[PBEsol] cadmium diarsenide (space group I4₁22), at 0.5 GPa: minimum optical phonon frequency ω_min at the Γ point (imaginary modes negative) = 49.80 1/cm, Tr(κL)/3 at room temperature = 3.162 W/m-K, lattice thermal conductivity perpendicular to the c axis at room temperature = 2.321 W/m-K, lattice contribution to the c-axis thermal conductivity at room temperature = 4.844 W/m-K, direction-averaged lattice contribution to the thermal conductivity at room temperature with every element isotopically pure = 3.180 W/m-K
[SevenNet-0+D3(BJ) (machine-learned potential)] InGaS₂ (space group P6̄m2): minimum optical phonon frequency ω_min at the Γ point (imaginary modes negative) = 25.47 1/cm
[PET-OMAD-S (machine-learned potential)] rock-salt titanium nitride (space group Fm3̄m), uniaxial strain ∥ [110]: -0.5%: minimum optical phonon frequency ω_min at the Γ point (imaginary modes negative) = 533.8 1/cm
[PET-MAD-S 1.6 (machine-learned potential)] BAl2P2As (space group P3m1): minimum optical phonon frequency ω_min at the Γ point (imaginary modes negative) = 101.8 1/cm, Tr(κL)/3 at room temperature = 60.13 W/m-K, lattice thermal conductivity perpendicular to the c axis at room temperature = 64.45 W/m-K, lattice contribution to the c-axis thermal conductivity at room temperature = 51.51 W/m-K, direction-averaged lattice contribution to the thermal conductivity at room temperature with every element isotopically pure = 60.55 W/m-K
[PBE] TiNbMo₂ (space group Imm2): minimum optical phonon frequency ω_min at the Γ point (imaginary modes negative) = 169.2 1/cm
[PBEsol] alpha-thallium: minimum optical phonon frequency ω_min at the Γ point (imaginary modes negative) = 33.47 1/cm
[PBEsol] Ta₃HfC₄ (space group P4/mmm): minimum optical phonon frequency ω_min at the Γ point (imaginary modes negative) = 114.8 1/cm, phonon-induced electrical resistivity parallel to the basal plane at room temperature = 20.98 μΩ-cm, phonon-limited electrical resistivity ρc at room temperature = 17.08 μΩ-cm, electron-phonon coupling strength λ = 0.726, 300 K electron mean free path = 4.822 nm
[PBEsol] VWC (space group Pmn2₁): minimum optical phonon frequency ω_min at the Γ point (imaginary modes negative) = 138.1 1/cm, electron-phonon coupling strength λ = 0.381, 300 K electron mean free path = 5.791 nm